Formula & Symmetry & Theory & Highest polar LO phonon frequency [cm⁻¹] \\
\hline
CoTiO3 & R-3 & PBEsol+U & 727 \\
SnMoO$_4$ & I4$_1$md, #109 & r2SCAN+U and HSE06 & 731 \\
Ba$_4$SrAu$_2$O$_8$ & I4/mmm, #139 & DFT-r2SCAN & 563 \\
Sr$_2$PdTeO$_6$ & C2/m, #12 & DFT-r2SCAN & 729 \\
Sr$_2$ZnHfS$_5$ & Cmc2$_1$, #36 & DFT-r2SCAN & 362 \\
BaCuScSe3 & Cmcm & DFT-r2SCAN & 263 \\
MgTiNi$_2$Sb$_2$ & I$\bar{4}$2d, #122 & DFT-r2SCAN & 288 \\
SrCaNF & R3m & DFT-r2SCAN & 542 \\